{"compound": "AlReSi", "space_group": "Imm2", "method": "r²SCAN+rVV10", "magnetic moment [μB per formula unit]": 0.00}
{"compound": "Br₅EuGd", "space_group": "C2/c", "method": "PBE+U", "remark": "another spin order may be lower", "magnetic moment [μB per formula unit]": 14.0}